Computed values

crystal & space group & theory & result \\
\hline
layered perovskite LiLaTiO$_{4}$ & - & r²SCAN & unit-cell volume (Z = 2) 171.7 Å³; volume per atom 12.26 Å³ \\
In2GaAlSb3As & Pmm2 & GGA-PBEsol & unit-cell volume (8 atoms) 241.0 Å³; volume per atom 30.13 Å³ \\
Mo & P6/mmm & LDA & unit-cell volume 46.26 Å³; number of atoms in the cell 3; volume per atom 15.42 Å³ \\
Cd5STe2Se2 & C2/m & MACE-MPA-0 (machine-learned potential) & unit-cell volume 505.6 Å³; number of formula units Z 2 \\